Computed values

Compound  Symmetry  Case  Theory  Result
Ba2ZnSi2S7  C2/c  at 600 K  r²SCAN+rVV10  frequency below which heat is carried in 100 nm grains (50%) 37 cm-1; frequency below which heat is carried in 100 nm grains (90%) 123 cm-1
La2CuIn  P4/mmm, tetragonal  -  r²SCAN  magnetic moment 0.13 μB/atom
CrZr2NbN4  I-4m2, tetragonal  spins alternating (101) planes  r²SCAN  density of states within about 0.4 eV of the Fermi level 0.341 states/eV per atom; largest spin moment on one atom 3.012 μB
MgHg5S3Se3  P3m1  -  r²SCAN  lowest optical phonon at the zone centre (negative if imaginary) 15.82 cm⁻¹